| formula | space group | method | result |
|---|---|---|---|
| SrMgSe₂ | R3̄m | r2SCAN+SOC | unit-cell volume (hexagonal axes) 304.6 Å³; number of atoms in the cell 12 |
| TlBi₂F₇ | P2₁/c | r2SCAN+rVV10 | volume of the unit cell (40 atoms) 639.2 Å³ |
| ZrTi3Co4Ge4 | Cm | PBEsol | cell volume V 336.4 Å³; number of formula units Z 2 |
| Cd₅STe₃Se | Pm | PBEsol | unit cell volume 619.7 Å³; number of atoms in the cell 20 |
| Ca₂AgBiSe₄ | P2/m | r2SCAN+rVV10 | unit cell volume 203.2 Å³; number of formula units Z 1 |
| V2O3(OH)2 | C2/m | r2SCAN+U+rVV10 | conventional cell volume (Z = 2) 170.6 Å³ |
| HfPt₂S₆ | C2/m | PBE+D3(BJ) | volume of the unit cell (Z = 2) 348.0 Å³ |
| Cs₂SiF₆ (caesium hexafluorosilicate) | Fm3̄m | r2SCAN | unit cell volume 696.8 Å³; number of formula units Z 4; volume per atom 19.36 Å³ |
| Ge3Pb3C2 | Cm | r2SCAN | unit-cell volume 349.7 Å³; number of formula units Z 2; volume per atom 21.85 Å³ |
| Ca₂TiSnO₆ | Pmm2 | MACE-MPA-0 (machine-learned potential) | volume of the conventional unit cell 130.8 Å³; number of formula units Z 1; volume per atom 13.08 Å³ |
| Pb₂WTiO₆ | C2/m | r2SCAN+rVV10 | conventional cell volume 249.0 Å³; number of atoms in the cell 20 |
| Ag₄ICl₈ | C2/m | r2SCAN+rVV10 | volume of the conventional unit cell 699.7 Å³; number of atoms in the cell 26; volume per atom 26.91 Å³ |
| LiSnBr₃ | R3c | r2SCAN+rVV10 | unit cell volume (hexagonal axes, 30 atoms) 862.2 Å³; volume per atom 28.74 Å³ |
| Ge2BiNbO6 | P1 | rev-vdW-DF2 | volume of the conventional unit cell (Z = 1) 162.1 Å³ |
| Li₄F₃ | R3̄m | r2SCAN | cell volume (hexagonal axes) 201.2 Å³; number of atoms in the cell 21; volume per atom 9.580 Å³ |
| scheelite-type PbWO4 | I41/a | PET-OMat-S (machine-learned potential) | cell volume (24 atoms) 378.2 Å³; volume per atom 15.76 Å³ |
| BaGd₂S₃ | C2/m | HSE06 | unit cell volume (12 atoms) 295.7 Å³ |
| Zn2Sn2Sb3P | C2 | r2SCAN | unit cell volume 464.7 Å³; number of formula units Z 2 |
| Ni2AgGe | Fm-3m | PET-OMat-S (machine-learned potential) | unit cell volume 212.6 Å³; number of atoms in the cell 16; volume per atom 13.29 Å³ |
| Sr₃Ga₄ | Immm | PBEsol | cell volume 391.3 Å³; number of atoms in the cell 14 |
| CsPd₅BiS₂ | P4/mmm | r2SCAN | conventional cell volume (Z = 1) 188.1 Å³ |
| Ga₄NP₂As | Cm | BEEF-vdW | volume of the conventional unit cell 306.0 Å³; number of atoms in the cell 16 |
| Zr2CN | C2/c | PBE | unit-cell volume (32 atoms) 405.5 Å³; volume per atom 12.67 Å³ |
| C₂H₆N₄Se₂ | P2₁/c | HSE06+D3(BJ) | conventional cell volume 312.4 Å³; number of atoms in the cell 28; volume per atom 11.16 Å³ |